First-principles data

Calculations on Cr2Pt3 intermetallic in I4/mmm with HSE06 (remark: doubtful: it relaxed to a cell whose proportions differ from the given one's by over 8%) yield a unit cell volume (10 atoms) of 149.9 Å³. With PET-MAD-S 1.6 (machine-learned potential), we obtain for MoSe3 in Imma a unit cell volume of 369.9 Å³, a number of formula units Z of 4 and a volume per atom of 23.12 Å³. With EAM (force field), we obtain for Ta2Mo in P-3m1 a unit cell volume (3 atoms) of 51.38 Å³. Calculations on TaCu2In intermetallic in P4/mmm with PET-OMat-S (machine-learned potential) yield a unit cell volume of 63.73 Å³ and a number of formula units Z of 1. With r²SCAN, we obtain for magnesium nickel oxide (Mg4NiO5) in C2/c a unit cell volume (Z = 16) of 1514 Å³. With rev-vdW-DF2, we obtain for rock salt CdO a unit cell volume of 106.7 Å³ and a number of atoms in the cell of 8. Calculations on ZnAu2SiTe4 in I-4 with HSE06 yield a unit cell volume (Z = 2) of 468.6 Å³ and a volume per atom of 29.28 Å³. Calculations on alpha-Ti2O3 with MACE-MPA-0 (machine-learned potential) yield a unit cell volume (hexagonal axes, 30 atoms) of 316.8 Å³. With r²SCAN, we obtain for AuInGa intermetallic in P4/nmm a unit cell volume (Z = 2) of 127.7 Å³. Calculations on Cu3Au-type PtNi3 with GGA-PBE yield a unit cell volume of 48.80 Å³ and a number of atoms in the cell of 4. With LDA, we obtain for Mg4CuGa in I422 a unit cell volume (12 atoms) of 216.7 Å³. With PET-OMAD-S (machine-learned potential), we obtain for Hf5As4 in I4/m a unit cell volume (18 atoms) of 391.1 Å³. With LDA, we obtain for ScGaN2 in P-4m2 a unit cell volume of 50.25 Å³, a number of atoms in the cell of 4 and a volume per atom of 12.56 Å³. With r2SCAN+rVV10, we obtain for EuPbBi2 intermetallic in P4/mmm a unit cell volume (Z = 1) of 121.5 Å³. With LDA, we obtain for indium gallium aluminum phosphide (InGa2AlP4) in Cm a unit cell volume (16 atoms) of 335.9 Å³. Calculations on AuTa4C2S in P-6m2 with r2SCAN+D3(BJ) yield a unit cell volume (8 atoms) of 111.8 Å³.